r²SCAN gives NaMgI3 (space group R-3) a cell volume (hexagonal axes, 30 atoms) of 1062 Å³.
GGA-PBEsol gives TiCr3O6 (space group R3) a cell volume (hexagonal axes, 30 atoms) of 285.6 Å³ and a volume per atom of 9.519 Å³.
GGA-PBEsol predicts that orthorhombic BaNiSTe (space group Pmm2, orthorhombic) has a cell volume (Z = 2) of 197.4 Å³.
PET-OMAD-S (machine-learned potential) predicts that cubic K2InBiI6 (space group Fm-3m, cubic) has a cell volume of 1856 Å³ and a number of atoms in the cell of 40.
r²SCAN predicts that tetragonal Sr5Si2P (space group I4/mcm, tetragonal) has a cell volume of 989.8 Å³ and a number of atoms in the cell of 32.
SOGGA gives Hf3TaAs (space group Pm-3m) a cell volume (Z = 1) of 112.4 Å³.
GGA-PBE gives NbIn3 (space group Fm-3m) a cell volume (Z = 4) of 366.8 Å³.
PET-MAD-S 1.6 (machine-learned potential) gives orthorhombic Ca3Ag6SnSi5 (space group Fmm2, orthorhombic) a cell volume (60 atoms) of 1197 Å³ and a volume per atom of 19.95 Å³.
r2SCAN+rVV10 gives Tl2HgSiSe4 (space group I-42m) a cell volume (16 atoms) of 428.3 Å³.
GGA-PBEsol gives TiRuRhTl (space group F-43m) a cell volume (16 atoms) of 249.0 Å³.
r²SCAN predicts that WMoPtAl9 (space group P312) has a cell volume (12 atoms) of 180.6 Å³.
PET-OMat-S (machine-learned potential) predicts that tetragonal Ni5In2Sn (space group I4/mmm, tetragonal) has a cell volume of 229.4 Å³, a number of atoms in the cell of 16 and a volume per atom of 14.34 Å³.
HISS predicts that tetragonal plutonium hexaboride (space group P4/mmm, tetragonal) has a cell volume of 69.46 Å³, a number of atoms in the cell of 7 and a volume per atom of 9.922 Å³.
GGA-PBEsol predicts that trigonal RbTlS (space group P3m1, trigonal) has a cell volume (3 atoms) of 99.79 Å³.
r²SCAN predicts that In4Cd3 (space group R-3m) has a cell volume (hexagonal axes) of 536.4 Å³, a number of atoms in the cell of 21 and a volume per atom of 25.54 Å³.
r²SCAN gives trigonal cobalt(II) telluride (space group P-3m1, trigonal) a cell volume (4 atoms) of 99.04 Å³ and a volume per atom of 24.76 Å³.
r2SCAN+rVV10 predicts that rhombohedral Na3CeSb3Se8 (space group R-3m, rhombohedral) has a cell volume (hexagonal axes, Z = 3) of 1220 Å³ and a volume per atom of 27.11 Å³.
GGA-PBE predicts that orthorhombic SnGe3O8 (space group Immm, orthorhombic) has a cell volume of 251.0 Å³ and a number of formula units Z of 2.
SevenNet-0 (machine-learned potential) predicts that tetragonal Pd4FeNi4 (space group I4/mmm, tetragonal) has a cell volume of 234.7 Å³ and a number of atoms in the cell of 18.
MACE-MPA-0 (machine-learned potential) gives monoclinic SnGeO4 (space group Cm, monoclinic) a cell volume (24 atoms) of 308.5 Å³.
r²SCAN predicts that orthorhombic Mg4La2PtZn (space group Amm2, orthorhombic) has a cell volume (16 atoms) of 384.0 Å³.
GGA-PBEsol predicts that orthorhombic FeNiH4 (space group Cmmm, orthorhombic) has a cell volume of 74.36 Å³ and a number of atoms in the cell of 12.
r2SCAN+U predicts that monoclinic MgTi5O10 (space group P2_1/m, monoclinic) has a cell volume (32 atoms) of 370.2 Å³ and a volume per atom of 11.57 Å³.
RPBE gives orthorhombic aluminum oxychloride (space group Pmmn, orthorhombic) (remark: it relaxed far from the starting structure) a cell volume of 111.0 Å³, a number of formula units Z of 2 and a volume per atom of 18.50 Å³.
MACE-MPA-0 (machine-learned potential) gives Zr2MnSi2 (space group C2/m) a cell volume of 330.1 Å³ and a number of atoms in the cell of 20.
PET-OMAD-S (machine-learned potential) predicts that orthorhombic In2Ga2AlN5 (space group Imm2, orthorhombic) has a cell volume of 254.4 Å³ and a number of atoms in the cell of 20.
r²SCAN predicts that trigonal NaTlZrF6 (space group P-31c, trigonal) has a cell volume (Z = 2) of 338.6 Å³.
r²SCAN predicts that orthorhombic potassium cuprate(III) (space group Cmcm, orthorhombic) has a cell volume of 315.7 Å³ and a number of atoms in the cell of 16.
MACE-MPA-0 (machine-learned potential) predicts that trigonal PbCaSb4O12 (space group P-31m, trigonal) has a cell volume of 262.1 Å³ and a number of formula units Z of 1.
PET-OMat-S (machine-learned potential) predicts that tetragonal CoCu3Al5 (space group I-4m2, tetragonal) has a cell volume (18 atoms) of 278.1 Å³.
r2SCAN+rVV10 predicts that BaPtH4 (space group P4/m) has a cell volume (Z = 1) of 82.62 Å³.
r²SCAN gives tetragonal Eu2Cu6P5 (space group I4/mmm, tetragonal) a cell volume (Z = 2) of 398.1 Å³.